WC run on CrFe2Si (Fm-3m) (remark: other calculations of this phase find no net moment) finished: total spin moment = 2.00 μB per formula unit
r2SCAN meta-GGA run on Ga6 Mn6 Tm1 (Amm2) (remark: 4f moments left out) finished: total spin moment = 0.00 μB per formula unit
r2SCAN meta-GGA run on Ga4 Nb1 (Im-3m) finished: total spin moment = 0.55 μB per formula unit
r2SCAN meta-GGA run on Al1 Fe1 Ni1 Ru1 (F-43m) finished: total spin moment = 4.57 μB per formula unit
r2SCAN meta-GGA run on Ge1 Hf3 O8 (I-42m) finished: total spin moment = 0.00 μB per formula unit
r2SCAN meta-GGA run on Co3 Ge2 Sn1 (P6/mmm) finished: total spin moment = 0.00 μB per formula unit
r2SCAN meta-GGA run on TiV2H6 (I4/mmm) finished: total spin moment = 0.00 μB per formula unit
rSCAN run on Cr3 K1 O8 (C2/m) (remark: other calculations of this phase find no net moment) finished: total spin moment = 3.0 μB per formula unit